r2SCAN run on Fe₈GaGe₂ (space group No. 71) finished: DOS at EF = 0.50 per eV per atom
r2SCAN run on Sc₃Ti₄Ge₂N₁₀ (space group No. 166) finished: formation enthalpy = -1.53 eV atom⁻¹
r²SCANh run on Ga₅As₂Sb₃ (space group No. 119), uniaxial strain ∥ [110]: +0.8% finished: calculated band gap Eg = 0.76 eV
r2SCAN run on Sc₄N₂Se₃ (space group No. 12) finished: average on-site harmonic force constant for scandium = 180 N/m, average on-site harmonic force constant for nitrogen = 215 N/m, average on-site harmonic force constant for selenium = 112 N/m
r²SCAN+rVV10 shifted to the HSE06 gap run on Pd(O2)F2 (space group P-1) finished: calculated absorption onset energy minus bandgap = 0.05 eV, direct optical absorption onset E_onset at 10 μm⁻¹ = 2.26 eV, direct optical absorption coefficient α at λ = 589 nm = 0.00 per μm, limiting efficiency of a 0.5-micrometre-thick solar cell based on the direct absorption spectrum = 17.9 %
r2SCAN run on Sc₂MgGaC (space group No. 123) finished: reflectivity (450 nm) = 42 %, reflectivity (550 nm) = 39 %, reflectivity (633 nm) = 45 %, reflectivity (650 nm) = 46 %
r2SCAN run on FeRu₄Ir₄ (space group No. 139) finished: calculated Eg (with SOC) = 0.00 eV
HSE06 run on SrO3 (space group Aea2) finished: calculated minimum vertical gap between the valence and conduction bands = 4.48 eV
r²SCAN+rVV10 run on AgTe₅ (space group No. 8) finished: minimum Ag–Te interatomic distance = 2.69 Å, Te–Te nearest-neighbor distance = 2.74 Å
PET-OMat-S (machine-learned potential) run on Cr3Ru4Zn (space group R-3m) (remark: without LO-TO splitting) finished: highest Γ-point phonon frequency = 238 cm^-1
r²SCAN+U run on LiCoAsO4 (space group Pnma) finished: average on-site harmonic force constant for lithium = 45 N/m, average on-site harmonic force constant for cobalt = 167 N/m, average on-site harmonic force constant for arsenic = 783 N/m, average on-site harmonic force constant for oxygen = 255 N/m
r²SCAN+rVV10 run on BaIn2Se4 (space group Cccm) finished: convex hull distance ΔE_hull = 7 meV atom⁻¹, atomisation energy per atom = 3.86 eV atom⁻¹, density = 5.19 g/cm3
r2SCAN run on Ti₂AlSn₃ (space group No. 38) finished: volume-normalized absorption cross section of a small nanosphere in water (400–700 nm) = 9.1 μm²/μm³, volume-normalized absorption cross section of a small nanosphere in water (700–1350 nm) = 4.3 μm²/μm³
r²SCAN+rVV10 run on Rb₃K₃Se₄S₂ (space group No. 189) finished: calculated band gap Eg = 1.18 eV
r2SCAN run on LaRhPdIn (space group No. 187) finished: mean La Bader volume = 21.6 Å³, mean Rh Bader volume = 22.2 Å³, mean Pd Bader volume = 21.7 Å³, mean In Bader volume = 20.7 Å³
r2SCAN run on AgPuTiS₄ (space group No. 74) finished: plutonium site moment = 4.49 Bohr magnetons, titanium site moment = 0.28 Bohr magnetons